1. ordered BaSe0.75S0.25 [R-3m, rhombohedral]: r2SCAN+rVV10 phonon contribution to the entropy (T = 50 K) 13.8 J/(mol K), phonon contribution to the entropy (T = 100 K) 37.0 J/(mol K), phonon contribution to the entropy (T = 200 K) 68.0 J/(mol K), phonon contribution to the entropy (T = 298 K) 87.0 J/(mol K), phonon contribution to the entropy (T = 600 K) 121.6 J/(mol K), phonon contribution to the entropy (T = 1000 K) 146.8 J/(mol K)